Compound & Space group & Theory & Conduction-band density-of-states effective mass [m_0] & Effective conduction band density of states (300 K) [per cm³] & E(next same-spin CB) − E(lowest CB) [eV] & mh* [m_0] & mdh* [m_0] & Effective valence band density of states (300 K) [per cm³] \\
\hline
TlUBr5 & C2/c, No. 15 & r²SCAN+U & 18 & 1.9e+21 & 0.22 & 15 & 13 & 1.1e+21 \\
YMoO3 & Pnma, No. 62 & r²SCAN+U & 1.2 & 3.2e+19 & 0.35 & 4.1 & 5.6 & 3.3e+20 \\